r2SCAN+rVV10 predicts that tetragonal AgHg₂InTe₄ (space group I4̄2m, tetragonal) has a modulus of rigidity of 13.4 GPa, an E of 36.4 GPa, a lateral contraction ratio ν of 0.36, a mass density of 6.91 g/cc, a bulk modulus under hydrostatic loading of 43.8 GPa and a universal elastic anisotropy (AU) of 1.2.
r²SCAN gives ZrTi2Zn (space group P4/mmm) a modulus of rigidity of 48.0 GPa, an E of 122 GPa, a lateral contraction ratio ν of 0.27, a mass density of 5.90 g/cc, a bulk modulus under hydrostatic loading of 86.6 GPa and a universal elastic anisotropy (AU) of 1.5.
r2SCAN+U predicts that BaCr2(P2O7)2 (space group P-1) has a modulus of rigidity of 54.0 GPa, an E of 126 GPa, a lateral contraction ratio ν of 0.17, a mass density of 3.54 g/cc, a bulk modulus under hydrostatic loading of 60.0 GPa and a universal elastic anisotropy (AU) of 0.62.
r²SCAN gives orthorhombic AgCrSnSe₄ (space group Imma, orthorhombic) a modulus of rigidity of 24.3 GPa, an E of 64.9 GPa, a lateral contraction ratio ν of 0.33, a mass density of 5.91 g/cc, a bulk modulus under hydrostatic loading of 64.9 GPa and a universal elastic anisotropy (AU) of 0.71. In experiments on AgCrSnSe4 (phase not stated), the density is 5.978 g/cm³ (calculated from X-ray cell).
r²SCAN gives hexagonal Fe₃Bi (space group P6₃/mmc, hexagonal) a modulus of rigidity of 32 GPa and an E of 84 GPa.
r²SCAN gives CaPd6Bi (space group P4/mmm) a modulus of rigidity of 43.7 GPa, an E of 118 GPa, a lateral contraction ratio ν of 0.34, a mass density of 10.8 g/cc, a bulk modulus under hydrostatic loading of 126 GPa and a universal elastic anisotropy (AU) of 0.57.
r²SCAN predicts that tetragonal BaPd₂AsP (space group I4/mmm, tetragonal) has a modulus of rigidity of 40.6 GPa, an E of 103 GPa, a lateral contraction ratio ν of 0.27, a mass density of 7.37 g/cc, a bulk modulus under hydrostatic loading of 71.9 GPa and a universal elastic anisotropy (AU) of 0.19.
r²SCAN gives hexagonal La₃Mg₃IrIn₂ (space group P6̄2m, hexagonal) a modulus of rigidity of 25.2 GPa, an E of 64.8 GPa, a lateral contraction ratio ν of 0.28, a mass density of 6.24 g/cc, a bulk modulus under hydrostatic loading of 50.2 GPa and a universal elastic anisotropy (AU) of 0.14.
r²SCAN gives tetragonal Ti₂IrPdCu₂Al₂ (space group P4̄m2, tetragonal) a modulus of rigidity of 52.1 GPa, an E of 142 GPa, a lateral contraction ratio ν of 0.37, a mass density of 8.49 g/cc, a bulk modulus under hydrostatic loading of 176 GPa and a universal elastic anisotropy (AU) of 3.5.
r²SCAN gives tetragonal YTi₂Ga₂ (space group I4/mmm, tetragonal) a modulus of rigidity of 44.7 GPa, an E of 116 GPa, a lateral contraction ratio ν of 0.29, a mass density of 5.47 g/cc, a bulk modulus under hydrostatic loading of 91.5 GPa and a universal elastic anisotropy (AU) of 3.3.
r²SCAN gives rhombohedral Y₂VIr₃ (space group R3̄m, rhombohedral) a modulus of rigidity of 75.2 GPa, an E of 199 GPa, a lateral contraction ratio ν of 0.32, a mass density of 12.6 g/cc, a bulk modulus under hydrostatic loading of 186 GPa and a universal elastic anisotropy (AU) of 0.84.
r²SCAN gives hexagonal Ni₂AlSi (space group P6₃/mmc, hexagonal) a modulus of rigidity of 96.9 GPa, an E of 247 GPa, a lateral contraction ratio ν of 0.27, a mass density of 5.97 g/cc, a bulk modulus under hydrostatic loading of 181 GPa and a universal elastic anisotropy (AU) of 0.12.
r²SCAN gives orthorhombic Sc₃NiGe₂ (space group Pnma, orthorhombic) a modulus of rigidity of 54 GPa and an E of 137 GPa.
r²SCAN gives orthorhombic Sc₂Mo₄Al₃C₃ (space group Cmcm, orthorhombic) a modulus of rigidity of 101 GPa, an E of 252 GPa, a lateral contraction ratio ν of 0.25, a mass density of 5.77 g/cc, a bulk modulus under hydrostatic loading of 168 GPa and a universal elastic anisotropy (AU) of 0.06.
r2SCAN+rVV10 gives monoclinic C₉H₈Br₂O₃ (space group P2₁, monoclinic) a modulus of rigidity of 7.2 GPa, an E of 18.8 GPa, a lateral contraction ratio ν of 0.30, a mass density of 2.27 g/cc, a bulk modulus under hydrostatic loading of 15.8 GPa and a universal elastic anisotropy (AU) of 1.3.
r2SCAN+rVV10 predicts that trigonal HgGa₂Ge₂Si₄Se₂ (space group P3̄m1, trigonal) has a modulus of rigidity of 25 GPa and an E of 63 GPa.